Computed values

We ran GGA-PBE on GaAl2 [I4/mmm, tetragonal] and found that its cell volume V (6 atoms) is 103.0 Å³.
We ran GGA-PBEsol on BaCaAs2 [P-6m2, hexagonal] and found that its cell volume is 121.9 Å³ and its number of formula units Z is 1.